r²SCAN run on monoclinic SrSnO (P2₁/m, No. 11) finished: cell volume = 131.0 Å³, number of formula units Z = 2
r²SCAN+U run on monoclinic Ca₂PtPuO₆ (C2/m, No. 12) finished: cell volume = 282.4 Å³, number of atoms in the cell = 20